Y5AsSe4 (space group Immm) by a learned potential, quasi-harmonic to first order, on a structure that the potential relaxed and DFT didn't => MLIP-predicted CLTE at room temperature, averaged over the three axes 11.2 ppm/K, MLIP-predicted mean CLTE, 300 K to 1000 K 11.6 ppm/K, Grüneisen γ (300 K, ML potential) 1.75, MLIP-predicted isochoric thermal pressure coefficient at room temperature 2.95 MPa/K, αa(300 K) from a machine-learned interatomic potential 11.2 ppm/K, MLIP-predicted axial thermal expansion coefficient αb at room temperature 11.3 ppm/K